Computed values

PET-MAD-S 1.6 (machine-learned potential) predicts that W3TiC4 (#35) has an average volume per atom of 10.5 Å³ per atom. r2SCAN+rVV10 with HSE06 band edges predicts that a Pd2Ge(10-10) (P-62m)/HfS3(001) (P21/m) stack (remark: this method failed a lab check: a barrier's change between two metals on one substrate) has a Φ_Bn of 0.73 eV and a Φ_Bp of 1.20 eV. DFT (r2SCAN) predicts that Sr2NiRh3Sb4 (#115) has an Im ε_inter at ħω = 0.5 eV of 57, an Im ε_inter at ħω = 0.75 eV of 39, an Im ε_inter at ħω = 1 eV of 31, an Im ε_inter at ħω = 1.25 eV of 22, an Im ε_inter at ħω = 1.5 eV of 12 and an Im ε_inter at ħω = 2 eV of 9.1. DFT (r2SCAN) predicts that Y2Ni5P3 (Cmc21) has a heat of formation of -0.93 eV per atom. r2SCAN+rVV10 shifted to the HSE06 gap predicts that C5H5CuN3O5 (#62) has a refractive index at 589 nm for light polarized along a of 1.69, a b-axis refractive index at 589 nm of 1.73 and a refractive index n_c at 589 nm of 1.86. TASK gives Nb(Bi) in rhombohedral BiAlO3 (sublattice concentration 1/8) (remark: doubtful: the run may have ended in a false, metastable or unconverged electronic or spin state) a calculated HOMO-LUMO energy gap ΔE_HL of 0.000 eV. DFT (r2SCAN) predicts that Mg2Ti2Ir3 (#166) has a density of states at the Fermi level of 0.56 per eV per atom. r2SCAN+D3(BJ) gives AgCuHgSnS4 (#82) an average volume per atom of 22.5 Å³ per atom. DFT (r2SCAN) predicts that Y3PtNi2 (P4/mmm) has a softest optical mode frequency at q = 0 (negative if unstable) of 56.77 1/cm. DFT (r2SCAN) gives Ta2Co on Ge(001) a specific interfacial energy of 0.79 J m-2. r2SCAN+SOC gives free holes in YOF (#62) a Seebeck coefficient α for a doping density of 1e+18/cm³ at 300 K of 709 μV/K, a Seebeck coefficient α for a doping density of 1e+19/cm³ at 300 K of 512 μV/K, a Seebeck coefficient α for a doping density of 1e+20/cm³ at 300 K of 322 μV/K and a Seebeck coefficient α for a doping density of 1e+21/cm³ at 300 K of 180 μV/K. r2SCAN, against HSE06's band edges gives Cl(i) in GaAl5O9 (#12) a donor ionization energy of 3.16 eV, a min(E_T − E_V, E_C − E_T) for the deepest defect level of 2.82 eV and an acceptor level position above E_v of 2.82 eV. DFT (r2SCAN) gives Th6CoTl2 (P-62m) an Im ε_inter at ħω = 3 eV of 12 and an Im ε_inter at ħω = 5 eV of 6.6. r2SCAN+rVV10 predicts that K2In2Se3 (#12) has a Se 4p-band center vs. VBM (occupied states) of -2.00 eV. DFT (r2SCAN) gives mu-Nb7Ni6 an average volume per atom of 14.3 Å³ per atom. DFT (r2SCAN) gives Ca2PtZn6 (#164) an average volume of calcium atoms by Bader partitioning of 13.6 Å^3, an average volume of platinum atoms by Bader partitioning of 27.4 Å^3 and an average volume of zinc atoms by Bader partitioning of 17.7 Å^3. DFT (r2SCAN) predicts that MgZr2Ge2 (#127) has an Im ε_inter at ħω = 0.5 eV of 40, an Im ε_inter at ħω = 0.75 eV of 34, an Im ε_inter at ħω = 1 eV of 31, an Im ε_inter at ħω = 1.25 eV of 22, an Im ε_inter at ħω = 1.5 eV of 20 and an Im ε_inter at ħω = 2 eV of 20. DFT (r2SCAN) predicts that the (100) face of A15 W3Si has an E_surf of 2.90 J m-2. DFT (r2SCAN) gives BaNd2CuO5 (P4/mbm) (at 300 K) a median mean free path Λ of thermal energy carriers of 17 nm, a median speed of heat-carrying phonons of 2.5 km/s and a median phonon lifetime (heat-carrying modes) of 6.6 ps. hybrid DFT (HSE06) predicts that KNiAl2(PO4)3·2H2O (C2/c) has a magnitude of the largest Ni magnetic moment within atomic spheres of 1.74 μ_B. HSE06+SOC predicts that electrons in CsB3O5 (P212121) has a highest power factor normalised by the relaxation time at 300 K of 3.0 ×10¹⁰ W/(m K² s), a highest power factor normalised by the relaxation time at 600 K of 8.4 ×10¹⁰ W/(m K² s) and a highest power factor normalised by the relaxation time at 900 K of 15 ×10¹⁰ W/(m K² s). DFT (r2SCAN) predicts that AgGa5S8 (P-42m) has a compression modulus of 45 GPa. DFT-PBEsol gives the (10-10) surface of W2Fe3Si (P63/mmc) (8.1 Å film) a calculated E_g of 0.00 eV. DFT (r2SCAN) gives PdIrTeO6 (#163) a density of states at the Fermi level of 0.34 per eV per atom. DFT (r2SCAN) gives Li4TeO5 (#87) (remark: or more) a closest approach in energy of the next band to the lowest conduction band in the vicinity of the CBM of 5.00 eV and a CB to CB+1 separation ΔE at the CBM k-point of 5.00 eV. DFT (r2SCAN) predicts that BaCa4Co2N4 (#130) (for T = 600 K) has a median mean free path Λ of thermal energy carriers of 15 nm, a median speed of heat-carrying phonons of 2.7 km/s and a median phonon lifetime (heat-carrying modes) of 6.5 ps. DFT (r2SCAN) gives EuIrGe2 (Cmcm) (remark: without LO-TO splitting) an ω_max(Γ) of 254 1/cm. DFT (r2SCAN) predicts that ZnGe2P (#25) has a lightness (L*) of 65, an a* coordinate in CIELAB color space of 0.00, a yellowness (b*) of -1 and a C*_ab of 1. DFT (r2SCAN) predicts that Y4Pt3Au (#25) has a real part ε_1 of the complex permittivity for 633 nm light of -1.7 and an Im(ε) at 633 nm of 9.0. DFT (r2SCAN) gives ScMg4Pt5 (#123) a real part ε_1 of the complex permittivity for 633 nm light of -13 and an Im(ε) at 633 nm of 16. r2SCAN+U+rVV10 predicts that Co(O2)F2 (#13) has a heat of formation of -1.40 eV per atom. r2SCAN+SOC predicts that CuZn2AlTe4 (#121) has an intrinsic S at T = 900 K (DOS scattering model) of -754 μV/K.